crystal & symmetry & theory & result \\
\hline
Ga$_{15}$ScN$_{16}$ & I$\bar{4}$3m & HSE06 & unit cell volume 739.8 Å³; number of formula units Z 2; volume per atom 11.56 Å³ \\
In$_5$LiSe$_8$ & F$\bar{4}$3m & PET-OMAD-S (machine-learned potential) & unit cell volume (Z = 4) 1438 Å³ \\
Ag$_2$AuSb$_3$ & Amm2 & PET-OMat-S (machine-learned potential) & unit cell volume (Z = 2) 283.4 Å³; volume per atom 23.62 Å³ \\
Mg$_3$Cu$_2$S$_4$ & P4$_2$/nmc & r²SCAN & unit cell volume 356.2 Å³; number of formula units Z 2 \\
SnPtO$_4$ & Cmmm & HSE06 & unit cell volume 136.4 Å³; number of atoms in the cell 12; volume per atom 11.37 Å³ \\
Sn$_2$CoMn & P2/m & PBEsol & unit cell volume 207.3 Å³; number of atoms in the cell 12 \\
Mo$_2$Nb & Fmmm & PET-MAD-S 1.6 (machine-learned potential) & unit cell volume (Z = 4) 197.3 Å³ \\
modified spinel Co$_2$SiO$_4$ & - & r²SCAN & unit cell volume (56 atoms) 547.1 Å³ \\